DFT results

HSE06 with spin–orbit coupling predicts that holes in tetragonal WO3 [P4/ncc] has a Seebeck coefficient at 300 K (doping 1e+18 per cm³) of 793 μV/K, a Seebeck coefficient at 300 K (doping 1e+19 per cm³) of 594 μV/K, a Seebeck coefficient at 300 K (doping 1e+20 per cm³) of 397 μV/K and a Seebeck coefficient at 300 K (doping 1e+21 per cm³) of 206 μV/K.